1. Ge2KSe4 [No. 8]: r²SCAN+rVV10 formation energy -0.62 eV/atom
2. CaPb4Te5 [No. 139]: r²SCAN+rVV10 formation energy -0.77 eV/atom
3. Cu4O4STe [No. 1]: r²SCAN+rVV10 formation energy -0.66 eV/atom
4. Cu6Ga4Sr [No. 187]: r²SCAN formation energy -0.17 eV/atom
5. Ru2VGe [Fm-3m]: r²SCAN+D3 formation energy -0.44 eV/atom
6. AlPS2Se [No. 12]: PET-OMAD-S+D3(BJ) (machine-learned potential) formation energy -0.49 eV/atom
7. Bi2InLi3 [No. 122]: r²SCAN+rVV10 formation energy -0.44 eV/atom
8. AsBa2In3Sb2Sr [No. 38]: PBEsol+D3(BJ) (remark: doubtful: it includes the strain energy of another functional's geometry) formation energy -0.62 eV/atom